{"formula": "ZnCo₄O₅", "sg": "I-4", "xc": "PBE+U", "formation energy [eV/atom]": -1.3}
{"formula": "RbAg₂LuF₆", "sg": "R3", "xc": "PBE0", "formation energy [eV/atom]": -2.7}
{"formula": "CaDySi", "sg": "Pnma", "xc": "r2SCAN", "formation energy [eV/atom]": -0.5}
{"formula": "CoO(OH)", "sg": "R3m", "case": "no spin", "xc": "r2SCAN", "formation energy [eV/atom]": -1.2}